DFT results

Calculations on tetragonal Cu$_2$HgI$_4$ with PET-OMAD-S (machine-learned potential) yield a volume of the conventional unit cell of 446.4 Å³ and a number of formula units Z of 2.
Calculations on MgCu$_2$I$_4$ (I-42m, tetragonal) with MS0 yield a unit cell volume of 455.3 Å³ and a number of formula units Z of 2.
With r2SCAN meta-GGA, we obtain for Na$_2$Mg$_3$Te$_4$ (Pm, monoclinic) a cell volume (18 atoms) of 562.7 Å³.
With r2SCAN meta-GGA, we obtain for LaMgVO5 (P21/c) a unit cell volume (32 atoms) of 453.4 Å³.